Computed values

| Formula | Symmetry | Method | Result |
|---|---|---|---|
| Cd3PbSe4 | Pm-3m | optB88-vdW | unit cell volume (Z = 1) 205.9 Å³ |
| Cu3AuZn4 | P4/mmm | LDA | unit cell volume (8 atoms) 100.3 Å³ |
| CaGa2Cl8 | No. 15 | r2SCAN+rVV10 | unit cell volume 1191 Å³; number of formula units Z 4 |
| NbC | No. 221 | r2SCAN | unit cell volume (Z = 3) 83.56 Å³ |
| Ni3In2PBr | No. 160 | PET-OMat-S (machine-learned potential) | unit cell volume (hexagonal axes, Z = 3) 360.9 Å³ |
| 3C-AlN | - | PET-MAD-S 1.6+D3(BJ) (machine-learned potential) | unit cell volume (Z = 4) 82.63 Å³ |
| Cs3BSb2 | No. 14 | r2SCAN+rVV10 | unit cell volume 1126 Å³; number of atoms in the cell 24; volume per atom 46.92 Å³ |
| LiMoSe2 | No. 2 | r2SCAN | unit cell volume 283.7 Å³; number of atoms in the cell 16 |
| Zr2AlC | No. 160 | PBEsol | unit cell volume (hexagonal axes, Z = 3) 203.8 Å³ |
| chalcopyrite CuAlSe2 | - | r2SCAN0 | unit cell volume 345.6 Å³; number of atoms in the cell 16 |
| Cs2As3 | Fmmm | r2SCAN+rVV10 | unit cell volume (40 atoms) 1554 Å³; volume per atom 38.84 Å³ |
| NiCu5 | No. 12 | PET-MAD-S 1.6 (machine-learned potential) | unit cell volume 135.0 Å³; number of formula units Z 2 |
| Li2ScBiS4 | No. 12 | PBEsol | unit cell volume 306.1 Å³; number of atoms in the cell 16 |
| Sc3Al3WO12 | No. 146 | HSE06 | unit cell volume (hexagonal axes) 594.7 Å³; number of atoms in the cell 57; volume per atom 10.43 Å³ |
| Y2InSn3 | No. 38 | r2SCAN+rVV10 | unit cell volume (Z = 2) 308.4 Å³ |
| HgTe | P42/mnm | SCAN+rVV10 | unit cell volume (8 atoms) 286.2 Å³ |
| YRhPtPd | No. 47 | r2SCAN | unit cell volume (4 atoms) 67.39 Å³; volume per atom 16.85 Å³ |
| ScMnCo4 | No. 186 | r2SCAN | unit cell volume (Z = 2) 155.5 Å³ |
| Ta | No. 229 | PBE | unit cell volume 36.58 Å³; number of atoms in the cell 2 |
| Zn2MnO4 | No. 55 | r2SCAN | unit cell volume (Z = 2) 136.1 Å³ |
| NaCaPbNbO6 | F-43m | MACE-MPA-0 (machine-learned potential) | unit cell volume (Z = 4) 566.3 Å³ |
| Co3BO6 | No. 62 | r2SCAN | unit cell volume (Z = 4) 340.0 Å³; volume per atom 8.500 Å³ |
| PdNiSi2 | No. 31 | LDA | unit cell volume (Z = 2) 104.0 Å³; volume per atom 12.99 Å³ |
| Ba2NiTiS4 | No. 70 | PBE | unit cell volume 1572 Å³; number of atoms in the cell 64 |